formula; space group; theory; total spin moment per formula unit [μB]
PbMn(BO3)2; No. 148; r2SCAN+U; 0.00